Computed values

r²SCAN predicts that BiPt4Sr (F-43m) has a reflectance (450 nm) of 54 %, a reflectance (550 nm) of 50 %, a reflectance (633 nm) of 59 % and a reflectance (650 nm) of 60 %.
HSE06 gives ZrS (P-62m) a density of states within about 0.2 eV of the Fermi level of 0.209 states/eV per atom.
HSE06 gives RuAg3Cl2F6 (C2/m) a calculated band gap of 0.97 eV.
HISS gives Li4K2AsSb (Pmm2) a lowest optical phonon at the zone centre (negative if imaginary) of 64.46 cm⁻¹.
BLYP gives Pt2NbSe4STe (Cm) (remark: doubtful: it includes the strain energy of another functional's geometry) a formation energy of -0.38 eV per atom.
r²SCAN predicts that Ba8NiAu2Zn (P2/m) has a sizes of spin moments (with spin-orbit coupling, Zn) of 0.16 μB and a net spin moment (with spin-orbit coupling) of 0.36 μB per formula unit.
r²SCAN gives Ni3PdZr2HfSb4 (Pm) a density of 8.825 g/cm³, a mean distance to the nearest neighbour of 2.594 Å, a lattice constant a of 6.796 Å, a lattice constant b of 4.196 Å, a lattice constant c of 7.468 Å and a β of the conventional cell of 92.61 °.
r²SCAN predicts that BeMgS2 (Cm) (remark: signs depend on the cell's orientation) has a second-harmonic coefficient (d11) of 1.76 pm/V, a second-harmonic coefficient (d13) of -1.44 pm/V, a second-harmonic coefficient (d31) of 1.11 pm/V, a second-harmonic coefficient (d33) of 1.08 pm/V, a second-harmonic coefficient (d32) of -0.73 pm/V and a second-harmonic coefficient (d12) of -0.63 pm/V.
r²SCAN gives NpCaS3 (Pnma) an energy above hull of 42 meV/atom, a cohesive energy of 5.14 eV/atom, a density of 5.43 g/cm³ and a formation energy with spin-orbit coupling of -2.069 eV/atom.
r2SCAN with HSE06 band edges predicts that antisite zinc on the strontium sublattice (Zn_Sr) in PdZnSr2O5 (Cmc21) (4a site (0, 0.1, 0), in equilibrium with the host's decomposition products) has a formation energy with Fermi level at valence band top (charge 0) of 0.61 eV.
PET-OMat-S (machine-learned potential) gives MoSnNa2N4 (I-4) a shear modulus (Hill average) of 34.55 GPa, a Young's modulus (Hill average) of 88.60 GPa, an elastic constant C11 of 112.3 GPa, an elastic constant C12 of 33.82 GPa, an elastic constant C13 of 57.16 GPa and an elastic constant C33 of 89.95 GPa.
r²SCAN gives TiV5C6 (C2/m) a nearest neighbours (V–C) of 2.06 Å and a nearest neighbours (Ti–C) of 2.10 Å.
r²SCAN predicts that Pa4AmO10 (R-3m) has a mean Bader basin volume (Pa) of 15.9 Å³, a mean Bader basin volume (Am) of 17.2 Å³ and a mean Bader basin volume (O) of 12.3 Å³.
r²SCAN predicts that the (10-10) surface plane of SnPt3 (P63/mmc) (t_film = 9.8 Å) has a work function of 4.67 eV.
r²SCAN predicts that Cd2BaGe2 (I4/mmm) has a highest phonon frequency of 212 cm-1, a mean phonon frequency of 104 cm-1, a Debye temperature of the mean phonon frequency of 200 K, a widest phonon gap of 33 cm-1, a zero point energy of 19.4 meV/atom and an isochoric specific heat at 298 K of 0.240 J/(g K).
HSE06 predicts that La(CO3)(OH) (P212121) has a calculated band gap of 7.32 eV.
r2SCAN+U predicts that MnCO3 (P2/c) (at a temperature of 600 K) has a lattice thermal conductivity (a) of 2.3 W/(m K), a lattice thermal conductivity (b) of 2.1 W/(m K) and a lattice thermal conductivity (c) of 2.1 W/(m K).
r²SCAN gives GaSmRbH7 (P-1) a formation energy of -0.39 eV per atom.
r²SCAN predicts that Ca2PdSi (Pmc21) (no spin) has a formation energy of -0.69 eV per atom.
As measured, CoP (Pnma) has a formation enthalpy of -34 kcal/mol, or -0.737 eV/atom (298 K). r²SCAN gives CoP (Cmc21) a formation energy of -0.46 eV per atom.
HSE06 gives the (010) surface of Ca2PtO4 (Pbam) (ending in O over Pt, from the bulk band edges) a surface ionization energy of 6.76 eV.
HSE06 with spin–orbit coupling gives IrYGe2 (Immm) a undoped Seebeck coefficient (c, 300 K) of -18 μV/K, a undoped Seebeck coefficient (c, 600 K) of -25 μV/K and a undoped Seebeck coefficient (c, 900 K) of -29 μV/K.
HSE06 predicts that a magnesium substitutional on copper (Mg_Cu) in sulvanite NbCu3S4 (P-43m) (remark: further charges may be stable) has a transition level above valence band (+1/0) of 1.87 eV and a transition level below conduction band (+1/0) of 0.76 eV.
DD-RSH-CAM gives a tungsten substitutional on protactinium (W_Pa) in PaRbS3 (Pm-3m) a transition level above valence band (+1/0) of 0.79 eV, a transition level below conduction band (+1/0) of 1.50 eV, a transition level above valence band (0/-1) of 0.81 eV, a transition level below conduction band (0/-1) of 1.48 eV, a transition level above valence band (-1/-2) of 1.02 eV and a transition level below conduction band (-1/-2) of 1.27 eV.